compound; space group; functional; n-type DOS effective mass md* at the HSE06 level [m_e]
trigonal Ge3Te2Se; P3m1; HSE06 with spin-orbit coupling where it matters, at 300 K; 0.63